{"compound": "BeTe", "space_group": "No. 62", "method": "HSE06+D3", "unit cell volume (32 atoms) [Å³]": 698.2}
{"compound": "Cs2Y2W3O13", "space_group": "No. 15", "method": "r²SCAN", "unit cell volume [Å³]": 1702, "number of atoms in the cell": 80}